First-principles data

hexagonal CrBeCe3S7 (space group P6_3, No. 173); DFT (r2SCAN); principal EFG component V_zz at the Be site 0.06 ×10²¹ V/m²; η of the EFG at Be 0.00; Be quadrupolar coupling constant C_Q (absolute value) 0.077 MHz; max. NQR freq. (Be) 0.039 MHz; principal EFG component V_zz at the Cr site -0.82 ×10²¹ V/m²; η of the EFG at Cr 0.00
monoclinic CrMn2Tl3Se6 (space group C2/m, No. 12); DFT (r2SCAN); principal EFG component V_zz at the Mn site 0.85 ×10²¹ V/m²; η of the EFG at Mn 0.01; Mn quadrupolar coupling constant C_Q (absolute value) 6.77 MHz; max. NQR freq. (Mn) 2.03 MHz; principal EFG component V_zz at the Cr site 0.61 ×10²¹ V/m²; η of the EFG at Cr 0.06
orthorhombic VBaOF5 (space group Pbcm, No. 57); DFT (r2SCAN); principal EFG component V_zz at the Ba site -15.9 ×10²¹ V/m²; η of the EFG at Ba 0.29; Ba quadrupolar coupling constant C_Q (absolute value) 90.9 MHz; max. NQR freq. (Ba) 46.1 MHz; principal EFG component V_zz at the V site -7.53 ×10²¹ V/m²; η of the EFG at V 0.09
orthorhombic Rh2ZrMg2 (space group Cmmm, No. 65); DFT (r2SCAN); principal EFG component V_zz at the Mg site -0.67 ×10²¹ V/m²; η of the EFG at Mg 0.87; Mg quadrupolar coupling constant C_Q (absolute value) 3.24 MHz; max. NQR freq. (Mg) 0.877 MHz; principal EFG component V_zz at the Zr site -0.76 ×10²¹ V/m²; η of the EFG at Zr 0.43
tetragonal AlScAg2Te4 (space group I-4, No. 82); r2SCAN+rVV10; principal EFG component V_zz at the Sc site -1.18 ×10²¹ V/m²; η of the EFG at Sc 0.00; Sc quadrupolar coupling constant C_Q (absolute value) 6.25 MHz; max. NQR freq. (Sc) 1.34 MHz; principal EFG component V_zz at the Al site -0.075 ×10²¹ V/m²; η of the EFG at Al 0.00
Tl6WO12 (space group R-3); DFT (r2SCAN); principal EFG component V_zz at the Tl site -31.7 ×10²¹ V/m²; η of the EFG at Tl 0.61; principal EFG component V_zz at the W site 6.02 ×10²¹ V/m²; η of the EFG at W 0.00
VMnP (space group P-62m); DFT (r2SCAN); principal EFG component V_zz at the V site -2.39 ×10²¹ V/m²; η of the EFG at V 0.83; V quadrupolar coupling constant C_Q (absolute value) 3.00 MHz; max. NQR freq. (V) 0.596 MHz; principal EFG component V_zz at the Mn site -0.91 ×10²¹ V/m²; η of the EFG at Mn 0.35
monoclinic Ga2PdI8 (space group C2/m, No. 12); r2SCAN+rVV10; principal EFG component V_zz at the Ga site 6.14 ×10²¹ V/m²; η of the EFG at Ga 0.77; Ga quadrupolar coupling constant C_Q (absolute value) 25.4 MHz; max. NQR freq. (Ga) 13.9 MHz